formula & space group & functional & result \\
\hline
Cs2Hg2UBr6 & C2/m & r²SCAN+rVV10 shifted to the HSE06 gap & refractive index at long wavelengths 1.88; electronic permittivity 3.54; refractive index at 589 nm 1.94; birefringence at long wavelengths 0.053; birefringence at 589 nm 0.066; onset of direct absorption at 1 per μm 3.25 eV \\
MgAg2Zn2 & P4/mbm & r²SCAN & electrons per atom (filled shells, Ag 4d) 9.9; band centre from the Fermi level (filled shells, Ag 4d) -5.61 eV; electrons per atom (filled shells, Zn 3d) 10; band centre from the Fermi level (filled shells, Zn 3d) -7.85 eV \\